Q: What does r2SCAN give for triclinic Al11 Ni4 (#2)?
A: The electronic density of states at the Fermi level N(E_F) is 0.30 per eV per atom.

Task: estimate the r2SCAN+rVV10 result for trigonal Ca1 Mn8 S16 (#164).
Answer: electronic density of states at the Fermi level N(E_F) 0.26 per eV per atom

Task: estimate the r2SCAN result for Mn3S4 (P-1).
Answer: electronic density of states at the Fermi level N(E_F) 0.10 per eV per atom

Task: estimate the r2SCAN result for Mn2Ni3Ge (R-3m).
Answer: electronic density of states at the Fermi level N(E_F) 0.62 per eV per atom

Q: What does r2SCAN give for rhombohedral Ir9 Sc2 Sr1 (#166)?
A: The electronic density of states at the Fermi level N(E_F) is 1.05 per eV per atom.

Task: estimate the r2SCAN result for tetragonal Au8 Sb1 (#139).
Answer: electronic density of states at the Fermi level N(E_F) 0.30 per eV per atom

Task: estimate the r2SCAN result for trigonal Ca3 Cu2 Ni2 P4 (#164).
Answer: electronic density of states at the Fermi level N(E_F) 0.32 per eV per atom

Task: estimate the r2SCAN result for cubic Co1 Rh1 V1 Zn1 (#216).
Answer: electronic density of states at the Fermi level N(E_F) 0.43 per eV per atom

Task: estimate the r2SCAN result for tetragonal Ga2 Ni2 Pd1 (#127).
Answer: electronic density of states at the Fermi level N(E_F) 0.47 per eV per atom

Task: estimate the r2SCAN result for CaPd6Bi4 (P-6m2).
Answer: electronic density of states at the Fermi level N(E_F) 0.43 per eV per atom

Task: estimate the r2SCAN result for Y2Ni2GaAl (Pm).
Answer: electronic density of states at the Fermi level N(E_F) 0.77 per eV per atom

Task: estimate the r2SCAN result for cubic In7 Zn1 (#225).
Answer: electronic density of states at the Fermi level N(E_F) 0.39 per eV per atom